Calculated properties

Task: estimate the DFT-r2SCAN result for LaAg2Sn2 (P4/nmm).
Answer: density of states within about 0.4 eV of the Fermi level 0.376 states/eV per atom